Al5RuTi2 (P4/mmm, no. 123)
functional: r2SCAN
unit-cell volume (8 atoms): 121.9 Å³
volume per atom: 15.24 Å³

α-quartz SiO2 (P3221)
functional: MACE-MPA-0 (machine-learned potential)
unit cell volume: 120.4 Å³
number of atoms in the cell: 9

B4Fe3Pt (Imm2, no. 44)
functional: r2SCAN
remark: doubtful
cell volume V (16 atoms): 141.8 Å³

Ra6S5Te (C2/m, no. 12)
functional: r²SCAN+rVV10
unit cell volume (24 atoms): 899.5 Å³

ClNZn2 (I-42d, no. 122)
functional: r2SCAN
volume of the unit cell: 262.6 Å³
number of atoms in the cell: 16

Cd4Zn2Se2Te3S (P1)
functional: PBEsol
cell volume V (Z = 1): 338.0 Å³

As4Ca3Cd2 (C2/m, no. 12)
functional: r2SCAN
unit cell volume: 435.7 Å³
number of atoms in the cell: 18

Pt4Rh9Ti11 (Cmmm, no. 65)
functional: r2SCAN
unit cell volume: 718.6 Å³
number of formula units Z: 2
volume per atom: 14.97 Å³

Mo3Ti5 (Pmm2, no. 25)
functional: r²SCAN+SOC
unit cell volume: 130.8 Å³
number of atoms in the cell: 8

InGeTe2 (R-3m)
functional: PET-OMat-S (machine-learned potential)
unit cell volume (hexagonal axes): 345.9 Å³
number of formula units Z: 3

CuMn2O8P2 (P-1, no. 2)
functional: r²SCAN+U
volume of the conventional unit cell: 153.7 Å³
number of formula units Z: 1

RbPuSbO6 (Imma)
functional: r2SCAN
unit cell volume: 602.3 Å³
number of atoms in the cell: 36